DFT results

crystal; symmetry; method; result
Na2BiSbO4; #5; r2SCAN shifted to the HSE06 gap; "refractive index in the long-wavelength limit 2.13; ε_inf 4.53; optical constant n at 589 nm 2.27; birefringence in the long-wavelength limit 0.151; birefringence Δn at 589 nm 0.265; direct absorption edge (α = 1 μm⁻¹) 2.31 eV"
Ca2BiInO6; #148; r2SCAN shifted to the HSE06 gap; "refractive index in the long-wavelength limit 2.09; ε_inf 4.37; optical constant n at 589 nm 2.21; birefringence in the long-wavelength limit 0.011; birefringence Δn at 589 nm 0.038; direct absorption edge (α = 1 μm⁻¹) 2.71 eV"
Fr2OsO3; #194; r2SCAN+rVV10 shifted to the HSE06 gap; "refractive index in the long-wavelength limit 1.81; ε_inf 3.26; optical constant n at 589 nm 1.85; birefringence in the long-wavelength limit 0.051; birefringence Δn at 589 nm 0.045; Abbe number Vd 22"
NaLiCdF4; #74; r2SCAN shifted to the HSE06 gap; "refractive index in the long-wavelength limit 1.43; ε_inf 2.04; optical constant n at 589 nm 1.44; birefringence in the long-wavelength limit 0.013; birefringence Δn at 589 nm 0.014; Abbe number Vd 75"
AgPd(SO4)2; #12; r2SCAN shifted to the HSE06 gap; "refractive index in the long-wavelength limit 2.56; ε_inf 6.53; optical constant n at 589 nm 2.26; birefringence in the long-wavelength limit 0.941; birefringence Δn at 589 nm 0.216; direct absorption edge (α = 1 μm⁻¹) 1.31 eV"
KCuRhBr6; #5; r2SCAN+rVV10 shifted to the HSE06 gap; "refractive index in the long-wavelength limit 2.12; ε_inf 4.49; optical constant n at 589 nm 2.24; birefringence in the long-wavelength limit 0.176; birefringence Δn at 589 nm 0.386; direct absorption edge (α = 1 μm⁻¹) 1.84 eV"
CsRbHgCl4; #11; r2SCAN+rVV10 shifted to the HSE06 gap; "refractive index in the long-wavelength limit 1.72; ε_inf 2.97; optical constant n at 589 nm 1.76; birefringence in the long-wavelength limit 0.032; birefringence Δn at 589 nm 0.037; Abbe number Vd 28"
C21H19P; #1; r2SCAN+rVV10 shifted to the HSE06 gap; "refractive index in the long-wavelength limit 1.87; ε_inf 3.49; optical constant n at 589 nm 1.94; birefringence in the long-wavelength limit 0.209; birefringence Δn at 589 nm 0.258; Abbe number Vd 16"